With DFT (r2SCAN), we obtain for NdPdAs (neodymium palladium arsenide) (P6₃/mmc) an energy above the hull (EAH) of 0.0 meV atom⁻¹, a Fermi-level density of states of 0.28 per eV per atom, an unrenormalised electronic heat capacity coefficient of 1.95 mJ/(mol K²) and a volumetric mass density of 8.39 g/cm3. With r²SCAN+rVV10, we obtain for Ba2RuCuN (P4/mmm) an energy above the hull (EAH) of 133 meV atom⁻¹, a cohesive energy E_c of 4.26 eV per atom, a Fermi-level density of states of 0.40 per eV per atom, an unrenormalised electronic heat capacity coefficient of 4.75 mJ/(mol K²) and a volumetric mass density of 6.20 g/cm3. Calculations on Ca2YRh9 (R-3m) with DFT (r2SCAN) yield an energy above the hull (EAH) of 36 meV atom⁻¹, a cohesive energy E_c of 5.16 eV per atom, a Fermi-level density of states of 0.89 per eV per atom, an unrenormalised electronic heat capacity coefficient of 25.2 mJ/(mol K²) and a volumetric mass density of 8.84 g/cm3. Calculations on CaYCuAs₂ (calcium yttrium copper arsenide) (P6₃mc) with DFT (r2SCAN) yield an energy above the hull (EAH) of 25 meV atom⁻¹, a cohesive energy E_c of 4.44 eV per atom, a Fermi-level density of states of 0.02 per eV per atom, an unrenormalised electronic heat capacity coefficient of 0.25 mJ/(mol K²) and a volumetric mass density of 5.19 g/cm3.